First-principles data

At the G₀W₀@r2SCAN level, Al4BeTe7 (space group No. 4) shows a theoretical direct–fundamental quasiparticle gap difference (G₀W₀, electron–hole interaction neglected) of 0.07 eV.

At the G₀W₀@r2SCAN level, In2O(PO4) (space group P-1) shows a theoretical direct–fundamental quasiparticle gap difference (G₀W₀, electron–hole interaction neglected) of 0.20 eV.